Computed values

Tl2AuInSe4 in I4/mcm by r2SCAN+rVV10 -> magnetic moment 0.00 μB/formula unit
FeCo3 in P4/mmm by r2SCAN -> magnetic moment 8.26 μB/formula unit
Cs9MgI11 in P63 by r2SCAN -> magnetic moment 0.00 μB/formula unit
Y9In3O2 in P-3m1 by r2SCAN -> magnetic moment 3.27 μB/formula unit
NbReSe4 in Pmma by HSE06+D3 -> magnetic moment 0.00 μB/formula unit
CaCo12B6 in R-3m by r2SCAN -> magnetic moment 10.37 μB/formula unit
CrAlH6 in R-3 by HSE03 (remark: another spin order may be lower) -> magnetic moment 3.00 μB/formula unit
Mo2O5 in P-1 by r2SCAN+rVV10 -> magnetic moment 0.00 μB/formula unit
Cu16Zn7TiSn8Se24S8 in P1 by r2SCAN (remark: the magnetic order is undecided) -> magnetic moment 1.95 μB/formula unit
CuSb in P6_3/mmc by rev-vdW-DF2 -> magnetic moment 0.00 μB/formula unit
SbBr4Cl in Pmmn by r2SCAN+D4 -> magnetic moment 0.00 μB/formula unit
Na4Li(CN2)2(N3) in I4/mmm by r2SCAN -> magnetic moment 0.00 μB/formula unit
Eu2CdBi2 in Cmc2_1 by r2SCAN -> magnetic moment 14.00 μB/formula unit
TlLiTi4O8 in F-43m by r2SCAN (remark: another spin order may be lower) -> magnetic moment 1.79 μB/formula unit
MoV3O8 in Cm by AM05+U (remark: another spin order may be lower) -> magnetic moment 5.00 μB/formula unit
ilmenite-type CaSnO3 by r2SCAN -> magnetic moment 0.00 μB/formula unit